Co2AuSn4 [R-3m], at a pressure of 10 GPa
functional: PBEsol+DMFT
electronic specific heat coefficient: 9.037 mJ/(mol K²)

Sc3Sb2Se [Immm]
functional: a learned potential, harmonic, on a structure that the potential relaxed and DFT didn't
upper-to-lower edge frequency ratio of the lowest phonon band gap (machine-learning potential, 1 if no gap): 1
vibrational zero-point energy calculated with a machine learning force field: 29.1 meV/atom
vibrational entropy at 298 K from a machine-learning potential: 209.4 J/(mol K)

La3Pt2Ge3 [Cmcm]
functional: DFT-r2SCAN
energy above the convex hull: 0.0 meV/atom
crystal binding energy relative to isolated atoms: 5.50 eV per atom
D(EF): 0.29 per eV per atom
unrenormalised electronic heat capacity coefficient: 5.52 mJ/(mol K²)
volumetric mass density: 8.85 g/cm³
energy of formation including the spin-orbit interaction: -1.137 eV per atom

Ti2WPt [P4/mmm]
functional: DFT-r2SCAN
energy above the convex hull: 39 meV/atom
crystal binding energy relative to isolated atoms: 6.33 eV per atom
D(EF): 0.65 per eV per atom
unrenormalised electronic heat capacity coefficient: 6.12 mJ/(mol K²)
volumetric mass density: 12.58 g/cm³
energy of formation including the spin-orbit interaction: -0.559 eV per atom

tetragonal caesium azide (CsN3)
functional: DFT-r2SCAN
constant-volume heat capacity at 50 K: 38.8 J/(mol K)
constant-volume heat capacity at 100 K: 56.8 J/(mol K)
constant-volume heat capacity at 200 K: 67.2 J/(mol K)
constant-volume heat capacity at 298 K: 73.2 J/(mol K)
constant-volume heat capacity at 600 K: 84.8 J/(mol K)
constant-volume heat capacity at 1000 K: 92.0 J/(mol K)

YMgAl [Imma]
functional: DFT-r2SCAN
energy above the convex hull: 45 meV/atom
crystal binding energy relative to isolated atoms: 3.46 eV per atom
D(EF): 0.63 per eV per atom
unrenormalised electronic heat capacity coefficient: 4.47 mJ/(mol K²)
volumetric mass density: 3.42 g/cm³

Sc3SbTe2 [R-3m]
functional: r²SCAN+rVV10, quasi-harmonic to first order, at constant pressure, with the electrons' part, if any
heat capacity at constant pressure at 300 K (r2SCAN): 147.6 J/(mol K)

MnFeNiSn [F-43m]
functional: DFT-r2SCAN
energy above the convex hull: 97 meV/atom
crystal binding energy relative to isolated atoms: 4.00 eV per atom
D(EF): 0.44 per eV per atom
unrenormalised electronic heat capacity coefficient: 4.16 mJ/(mol K²)
volumetric mass density: 8.72 g/cm³
energy of formation including the spin-orbit interaction: -0.051 eV per atom

La2ScCu [P4mm]
functional: DFT-r2SCAN
energy above the convex hull: 94 meV/atom
crystal binding energy relative to isolated atoms: 3.99 eV per atom
D(EF): 1.10 per eV per atom
unrenormalised electronic heat capacity coefficient: 10.36 mJ/(mol K²)
volumetric mass density: 5.95 g/cm³

Sr3Pd2Ag9 [Immm]
functional: DFT-r2SCAN
energy above the convex hull: 46 meV/atom
crystal binding energy relative to isolated atoms: 3.06 eV per atom
D(EF): 0.35 per eV per atom
unrenormalised electronic heat capacity coefficient: 11.3 mJ/(mol K²)
volumetric mass density: 7.80 g/cm³

Nb14WRh [Cmmm]
functional: DFT-r2SCAN
energy above the convex hull: 13 meV/atom
crystal binding energy relative to isolated atoms: 6.55 eV per atom
D(EF): 0.95 per eV per atom
unrenormalised electronic heat capacity coefficient: 36.0 mJ/(mol K²)
volumetric mass density: 9.40 g/cm³
energy of formation including the spin-orbit interaction: -0.082 eV per atom

zirconium (Zr) [Cmcm]
functional: r²SCAN, harmonic
ratio of the frequencies just above and just below the lowest phonon gap in r2SCAN (1 for a gapless spectrum): 1
zero-point energy EZP from r2SCAN phonons: 22.8 meV/atom
S_vib(298 K, r2SCAN): 39.8 J/(mol K)
measured: Zr (P63/mmc): standard entropy 38.99 J/(mol K) (298.15 K)